Computed values

We ran r2SCAN shifted to the HSE06 gap on Ba3CuSb2O9 (C2/m) and found that its refractive index n$_b$ at 589 nm is 2.22, its refractive index n for 589 nm light polarised at 4° to the c axis is 2.23 and its refractive index at 589 nm nearly parallel to a* is 2.32.

When YbPdH$_3$ (No. 221) is calculated with DFT-r2SCAN, the unscreened Drude plasma frequency ħω_p is 4.31 eV, the lowest bulk plasmon energy is 14.70 eV, the solar-weighted absorptance of an optically thick sample is 40 %, the T$_{vis}$ of a 10 nm film is 57 % and the average interband dielectric loss factor ε″ over the 800–2500 nm band is 29.

When LaRu$_3$B$_2$ (21$\bar{3}$1) (No. 191) is calculated with DFT-r2SCAN, the vacuum work function is 3.46 eV.

When Tl$_2$Pb$_2$OsO$_6$ (No. 12) is calculated with DFT-r2SCAN, the 6p-projected electron count per Pb site in the occupied bands is 1.0, the E$_F$-referenced center of mass of the occupied Pb 6p partial DOS is -4.54 eV, the 5d-projected electron count per Os site in the occupied bands is 5.2, the E$_F$-referenced center of mass of the occupied Os 5d partial DOS is -4.98 eV, the 2p-projected electron count per O site in the occupied bands is 4.9 and the E$_F$-referenced center of mass of the occupied O 2p partial DOS is -3.98 eV.

When Pt6AlGe (I-42m) is calculated with DFT-r2SCAN, the average Bader volume of Pt is 17.4 Å3, the average Bader volume of Al is 5.0 Å3 and the average Bader volume of Ge is 10.9 Å3.

When glassy Sb$_5$Se$_{72}$Te$_{23}$ is calculated with r2SCAN with HSE06's shift (remark: a learned potential made the glass), the refractive index at 1550 nm is 3.922.

When Nb4GaSi (P4/mcc) is calculated with DFT-r2SCAN, the modulus of rigidity is 109 GPa, the Young's modulus E is 273 GPa, the negative ratio of transverse to axial strain is 0.26, the density is 7.80 g/cm³, the bulk modulus is 188 GPa and the A^U is 0.22.

We ran r2SCAN+rVV10 on Sb$_4$Se$_3$ (No. 166) (remark: may be too low, without LO-TO splitting) and found that its phonon cutoff frequency is 199 1/cm.

We ran DFT-r2SCAN on a neutral Fe monovacancy (V$_{Fe}$) in Heusler Fe$_2$TiSn (No. 225) (under iron-rich conditions) and found that its E$_{form}$ is 0.16 eV.

We ran DFT-r2SCAN on NiNb$_2$N$_4$ (No. 15) and found that its density is 6.10 g/cm³, its formation energy with respect to competing phases is 148 meV per atom and its cohesive energy E$_c$ is 5.91 eV per atom.

We ran DFT-HSE06 on Tm vacancy in CsTmZnSe3 (Cmcm) (remark: further charges may be stable; 4f levels left out) and found that its charge-state transition level (+/−) referenced to the VBM is 0.73 eV, its charge-state transition level (+/−) under the CBM is 2.34 eV, its charge-state transition level (−/3−) referenced to the VBM is 1.48 eV and its charge-state transition level (−/3−) under the CBM is 1.59 eV.

We ran DFT-r2SCAN on CaCoHf2N4 (Cmcm) and found that its E(VB) − E(VB−1) in the spin channel of the valence-band maximum is 0.08 eV.